First-principles data

[PET-OMAD-S (machine-learned potential)] Cd3MgS2Te2 (space group #160): unit-cell volume (hexagonal axes) = 691.8 Å³, number of atoms in the cell = 24, volume per atom = 28.83 Å³
[r2SCAN] Cs2KRbPt2C4 (space group #8): unit cell volume = 547.5 Å³, number of formula units Z = 2